Calculated properties

Task: estimate the r2SCAN meta-GGA result for V4Y3LaO16 (C222) (at 600 K).
Answer: lattice thermal conductivity 3.2 W/(m K), isotopically pure lattice thermal conductivity 3.2 W/(m K), lattice thermal conductivity in 100 nm grains 2.7 W/(m K), lattice thermal diffusivity 1.2 mm²/s, isochoric heat capacity 2.74 MJ/(m³ K) and heat capacity weighted anharmonic linewidth percent of frequency 4.9

Task: estimate the r2SCAN meta-GGA result for Mg2Pb (Fm-3m).
Answer: energy above hull 0.0 meV/atom, cohesive energy 2.25 eV/atom, density 5.33 g/cm³ and formation energy with spin-orbit coupling -0.190 eV/atom
Experimentally, it has a density of 5.1 g/cm³ (antifluorite) and a formation enthalpy of -52.72 kJ/mol.

Task: estimate the r2SCAN + SOC result for electron carriers in NbGaBaO5 (C2/c).
Answer: Seebeck coefficient at 300 K (doping 1e+18 per cm³) -569 μV/K, Seebeck coefficient at 300 K (doping 1e+19 per cm³) -374 μV/K, Seebeck coefficient at 300 K (doping 1e+20 per cm³) -205 μV/K and Seebeck coefficient at 300 K (doping 1e+21 per cm³) -82 μV/K

Task: estimate the r2SCAN+rVV10 with HSE06 band edges result for Si(100) covered by La2SiO5(10-1).
Answer: valence offset (film less substrate) -3.43 eV and conduction offset (film less substrate) 1.70 eV

Task: estimate the r2SCAN meta-GGA result for Ba3Ta2O7 (I4/mmm).
Answer: unscreened plasma energy of free electrons 3.41 eV, least unscreened plasma energy over polarisations 1.36 eV, lowest plasmon 2.01 eV, width of clear window above plasmon 0.38 eV, plasmonic quality −ε1/ε2 at 633 nm 1.5 and sunlight absorbed by an opaque piece 48 %

Task: estimate the r2SCAN meta-GGA result for LiCa2NpN4 (I4/mmm).
Answer: electrons per atom (filled shells, Np 6d) 2.1, band centre from the valence band top (filled shells, Np 6d) -3.43 eV, electrons per atom (filled shells, Np 5f) 3.8, band centre from the valence band top (filled shells, Np 5f) -2.05 eV, electrons per atom (filled shells, N 2p) 4.1 and band centre from the valence band top (filled shells, N 2p) -2.45 eV

Q: What does r2SCAN meta-GGA give for Hf3C2N (P-3m1)?
A: The resistivity times mean free path, ρλ (along c) is 26.50 10⁻¹⁶ Ω m².

Q: What does r2SCAN meta-GGA give for MnGaCr4S8 (F-43m)?
A: The nearest neighbours (Ga–S) is 2.34 Å, the nearest neighbours (Mn–S) is 2.36 Å and the nearest neighbours (Cr–S) is 2.39 Å.

Q: What does r2SCAN meta-GGA give for NbLiO2 (R3m)?
A: The density is 5.69 g/cm³, the energy above competing phases is 26 meV/atom and the cohesive energy is 6.00 eV/atom.

Q: What does HSE06 hybrid DFT give for magnesium on the copper site in CdCu2GeSeS3 (Cm)?
A: The transition level above valence band (+1/0) is 1.40 eV and the transition level below conduction band (+1/0) is 0.01 eV.

Q: What does r2SCAN+rVV10 give for a Ca2Ge(011)/Ta3N5(001) junction?
A: The work of separation is 2.14 J/m², the shortest distance across is 2.30 Å and the interface dipole is -0.496 eV.

Q: What does r2SCAN+rVV10 give for RbSiSe3 (P-1)?
A: The volume is 29.7 Å³ per atom.

Q: What does r2SCAN meta-GGA give for a dilute O solute on N's site in AlTiN2 (P4/mmm) (remark: with a chemical potential of -2.84 eV for the replaced atom)?
A: The heat of solution from its element is -4.21 eV.

Q: What does HSE06 hybrid DFT give for Hg3TeO6 (Ia-3)?
A: The calculated band gap is 2.56 eV.

Task: estimate the HSE06 + SOC result for the interface of InxGa1−xAs (x = 0.25) with InxAl1−xAs (x = 0.875) (substrate: InP(001)).
Answer: electron barrier from the first layer into the second -0.058 eV, hole barrier from the first layer into the second 0.049 eV, calculated first layer's gap 0.609 eV and calculated second layer's gap 0.600 eV

Task: estimate the HSE06 hybrid DFT result for VTlBr6 (C2/m) (remark: doubtful: it relaxed to a cell whose proportions differ from the given one's by over 8%).
Answer: calculated smallest direct gap 1.136 eV